Simulation summary

Task: estimate the SevenNet-l3i5 (machine-learned potential) result for ordered Ba0.5Sr0.5In2O4 in P-31m.
Answer: conventional cell volume (14 atoms) 256.7 Å³ and volume per atom 18.34 Å³

Q: What does HSE give for alpha-UO3 in P-3m1?
A: The conventional cell volume (Z = 1) is 50.00 Å³ and the volume per atom is 12.50 Å³.

Q: What does GGA-PBE give for ordered In0.5Ga0.5N in P-4m2?
A: The conventional cell volume is 55.18 Å³, the number of atoms in the cell is 4 and the volume per atom is 13.79 Å³.

Q: What does rSCAN give for InPO4 in F-43m?
A: The conventional cell volume (Z = 4) is 532.8 Å³.

Q: What does r²SCAN+rVV10 give for ZrS2I2 in C2/m?
A: The conventional cell volume is 630.2 Å³, the number of atoms in the cell is 20 and the volume per atom is 31.51 Å³.

Q: What does HISS give for Rh2CuSi2 in P4/mbm?
A: The conventional cell volume is 128.4 Å³ and the number of atoms in the cell is 10.

Q: What does r²SCAN+rVV10 give for SrCu2Sn2 in C2/m?
A: The conventional cell volume is 219.8 Å³ and the number of formula units Z is 2.

Task: estimate the r²SCAN+rVV10 result for In2Cu2Te3S in C2.
Answer: conventional cell volume 437.6 Å³, number of formula units Z 2 and volume per atom 27.35 Å³

Task: estimate the HSE result for Cd2Mg2STe3 in Cm.
Answer: conventional cell volume 505.4 Å³ and number of formula units Z 2

Q: What does PET-OMAD-S+D3(BJ) (machine-learned potential) give for KSrHfBiO6 in F-43m?
A: The conventional cell volume is 551.4 Å³ and the number of formula units Z is 4.

Task: estimate the r²SCAN result for Zn2Ag2Sr in I4/mmm.
Answer: conventional cell volume (10 atoms) 215.8 Å³

Task: estimate the LDA result for ZnMgRb2F6 in Fm-3m.
Answer: conventional cell volume 512.3 Å³, number of formula units Z 4 and volume per atom 12.81 Å³

Q: What does GGA-PBEsol give for WV in Cmme?
A: The conventional cell volume is 115.2 Å³ and the number of formula units Z is 4.

Q: What does PET-OMAD-S (machine-learned potential) give for AlCd4 in Immm?
A: The conventional cell volume (Z = 2) is 203.7 Å³.

Task: estimate the GGA-PBEsol result for dicesium hexachloroiridate (Cs2IrCl6) in Fm-3m.
Answer: conventional cell volume 1040 Å³, number of formula units Z 4 and volume per atom 28.88 Å³

Q: What does PET-OMat-S (machine-learned potential) give for VK2I3F in Immm?
A: The conventional cell volume is 470.1 Å³ and the number of atoms in the cell is 14.

Task: estimate the MACE-MPA-0 (machine-learned potential) result for Sr2HfSnO6 in P4/mbm.
Answer: conventional cell volume 275.7 Å³ and number of formula units Z 2

Task: estimate the HSE result for Ir2VLuSb2 in I-42d.
Answer: conventional cell volume 480.0 Å³ and number of atoms in the cell 24

Task: estimate the r²SCAN result for GaYN2 in Pna2_1.
Answer: conventional cell volume (Z = 4) 229.0 Å³ and volume per atom 14.31 Å³

Q: What does GGA-PBEsol give for zinc germanium dinitride (ZnGeN2) in R3m?
A: The conventional cell volume (hexagonal axes) is 138.3 Å³, the number of formula units Z is 3 and the volume per atom is 11.52 Å³.

Q: What does GFN1-xTB (tight binding) give for BP in R-3m?
A: The conventional cell volume (hexagonal axes) is 145.3 Å³ and the number of formula units Z is 6.

Task: estimate the GGA-PBEsol result for Ca2SrBaAs2O in I4mm.
Answer: conventional cell volume (14 atoms) 350.8 Å³

Q: What does r²SCAN+D3(BJ)-ATM give for AlPTe3Se in P1?
A: The conventional cell volume (Z = 1) is 186.8 Å³ and the volume per atom is 31.13 Å³.

Q: What does GGA-PBEsol give for B2InP2As in Pmm2?
A: The conventional cell volume is 192.8 Å³, the number of atoms in the cell is 12 and the volume per atom is 16.07 Å³.

Q: What does r²SCAN give for ordered Ba0.5Ca0.5TiO3 in Amm2?
A: The conventional cell volume is 254.6 Å³ and the number of atoms in the cell is 20.

Q: What does AM05 give for fluorite-type cobalt disilicide in Fm-3m?
A: The conventional cell volume is 150.3 Å³ and the number of formula units Z is 4.

Q: What does r²SCAN0 give for BeMg2F6 in P-31m?
A: The conventional cell volume (9 atoms) is 81.99 Å³ and the volume per atom is 9.110 Å³.

Q: What does PBE+D3(BJ) give for Al4TeSeS2 in P3m1?
A: The conventional cell volume (16 atoms) is 389.1 Å³ and the volume per atom is 24.32 Å³.

Q: What does GGA-PBEsol give for Zr5Ga3Ge in P63/mcm?
A: The conventional cell volume (Z = 2) is 340.4 Å³.

Task: estimate the GGA-PBE result for ordered Ba0.5Sr0.5HfO3 in Fm-3m.
Answer: conventional cell volume (40 atoms) 582.4 Å³

Task: estimate the GGA-PBEsol result for RuW in Imma.
Answer: conventional cell volume (Z = 8) 233.0 Å³

Task: estimate the r²SCAN+rVV10 result for tetragonal silicon(IV) sulfide in I-42d.
Answer: conventional cell volume (Z = 4) 260.4 Å³ and volume per atom 21.70 Å³